1. NaRhZrO4 [Imma], Rh on Zr's site: r²SCAN with HSE06 band edges (remark: further charges may be stable; Its formation energy is below zero at every Fermi level, so either the crystal takes up this defect in bulk, or a competing phase that would limit it isn't listed) unpaired electrons (charge 0) 1, unpaired electrons (charge -1) 0.00, unpaired electrons (charge -2) 1
2. NbFeSb half-Heusler, C_Sb: r²SCAN with HSE06 band edges (remark: further charges may be stable) unpaired electrons (charge 0) 1, unpaired electrons (charge -1) 0.00
3. Mg1 O6 Pd1 Pt2 [Cmmm], Al_Mg: r²SCAN with HSE06 band edges (remark: further charges may be stable) unpaired electrons (charge +1) 0.00, unpaired electrons (charge 0) 1
4. Li2 Mg1 Si1 [P-43m], Siᵢ: r²SCAN with HSE06 band edges (remark: further charges may be stable) unpaired electrons (charge +1) 1, unpaired electrons (charge 0) 0.00